DFT results

With r²SCAN, we obtain for Y3RhNi (space group P21/m, No. 11) a unit cell volume of 230.2 Å³ and a number of formula units Z of 2.

With r2SCAN+rVV10, we obtain for Cr2Mn (space group P-3m1, No. 164) a cell volume of 40.77 Å³ and a number of atoms in the cell of 3.

With r2SCAN+rVV10, we obtain for Tl2Bi2SnS6 (space group P-31m, No. 162) a volume of the conventional unit cell of 301.6 Å³, a number of formula units Z of 1 and a volume per atom of 27.42 Å³.

With PET-OMat-S (machine-learned potential), we obtain for fcc indium a unit cell volume (4 atoms) of 110.1 Å³.

With SevenNet-0 (machine-learned potential), we obtain for TaMo15 (space group Pm-3m, No. 221) a unit cell volume of 256.7 Å³ and a number of formula units Z of 1.

Calculations on Ruddlesden-Popper Ba2SnO4 (space group I4/mmm) with HSE06 yield a unit cell volume (Z = 2) of 228.7 Å³.

With r2SCAN+U+rVV10, we obtain for Sr3Co2O5Br2 (space group Imm2, No. 44) a unit cell volume of 391.2 Å³ and a number of atoms in the cell of 24.

Calculations on VWCu2 (space group Cmmm, No. 65) with HSE06 yield a unit-cell volume (Z = 2) of 105.5 Å³ and a volume per atom of 13.19 Å³.

With PBEsol, we obtain for Pd3Cu (space group I4/mmm, No. 139) a volume of the conventional unit cell of 110.7 Å³ and a number of atoms in the cell of 8.

Calculations on TiWC (space group Pmn21, No. 31) with BEEF-vdW yield a unit cell volume of 75.67 Å³ and a number of formula units Z of 2.

Calculations on Ho4OsGe (space group Pnma, No. 62) with r2SCAN+rVV10 yield a conventional cell volume of 575.3 Å³ and a number of formula units Z of 4.

Calculations on In3Sc2P5 (space group R-3m, No. 166) with r²SCAN yield a volume of the conventional unit cell (hexagonal axes, 30 atoms) of 603.7 Å³.

Calculations on Ti2MoC2N (space group Imm2, No. 44) with PBEsol yield a volume of the conventional unit cell (12 atoms) of 117.3 Å³.

With mBEEF, we obtain for Ca2NiPtO6 (space group P-3m1) a unit-cell volume of 123.7 Å³, a number of formula units Z of 1 and a volume per atom of 12.37 Å³.

Calculations on AlB3N2P2 (space group P21/m, No. 11) with GFN1-xTB (tight binding) yield a conventional cell volume (Z = 2) of 207.5 Å³.

With r²SCAN, we obtain for Ag2CrSe2F (space group Pmmn, No. 59) a cell volume V of 220.4 Å³, a number of atoms in the cell of 12 and a volume per atom of 18.37 Å³.